| Compound | Space group | Method | Result |
|---|---|---|---|
| Hf3PdZn2 | P4mm | r2SCAN | mean Bader effective charge Q_B of Hf 1.01 e; mean Bader effective charge Q_B of Pd -1.19 e; mean Bader effective charge Q_B of Zn -0.77 e |
| IrFe3 | Immm | r2SCAN | mean Bader effective charge Q_B of Fe 0.36 e; mean Bader effective charge Q_B of Ir -1.09 e |